Q: What does HSE06 + SOC give for emplectite (BiCuS₂)?
A: The undoped carriers of each sign (600 K) is 7.1e+15 per cm³ and the undoped carriers of each sign (900 K) is 4.8e+17 per cm³.

Task: estimate the HSE06 + SOC result for CaYBiSe₄ (#10).
Answer: undoped carriers of each sign (900 K) 4e+15 per cm³

Q: What does HSE06 + SOC give for Cu₂BeGeS₄ (#121)?
A: The undoped carriers of each sign (900 K) is 9.1e+15 per cm³.